Computed values

Q: What does HSE06 give for Y4SnSbSeS (#10)?
A: The unit cell volume (8 atoms) is 209.4 Å³.

Task: estimate the r²SCAN+rVV10 result for spinel Y2MgTe4.
Answer: unit cell volume 1945 Å³ and number of atoms in the cell 56

Q: What does HSE06 give for TiNbAu (#129)?
A: The unit cell volume is 102.8 Å³ and the number of atoms in the cell is 6.

Task: estimate the r2SCAN result for Ga4SSe5 (C2/m).
Answer: unit cell volume 432.2 Å³ and number of atoms in the cell 20

Q: What does PBEsol give for MnHgSeTe (#156) (remark: not the ground state)?
A: The unit cell volume is 118.1 Å³ and the number of formula units Z is 1.

Task: estimate the r²SCAN+rVV10 result for Li4Ag5CuCd4In10S24 (#81).
Answer: unit cell volume (Z = 1) 1127 Å³

Q: What does PET-OMat-S (machine-learned potential) give for Ru2Co3PtAl6 (#123)?
A: The unit cell volume (12 atoms) is 154.0 Å³.

Task: estimate the GFN1-xTB (tight binding) result for B4As3P (#186).
Answer: unit cell volume 204.8 Å³ and number of formula units Z 2